| Crystal | Symmetry | Case | Functional | Maximum S²σ/τ at 300 K [×10¹⁰ W/(m K² s)] | Maximum S²σ/τ at 600 K [×10¹⁰ W/(m K² s)] | Maximum S²σ/τ at 900 K [×10¹⁰ W/(m K² s)] |
|---|---|---|---|---|---|---|
| InGa2AlO6 | C2/c | electrons as charge carriers | HSE06 + spin-orbit coupling | 2.3 | 6.2 | 11 |
| barium yttrium oxide (BaY2O4) | Cmcm | electrons as charge carriers | HSE06 + spin-orbit coupling | 3.7 | 10 | 18 |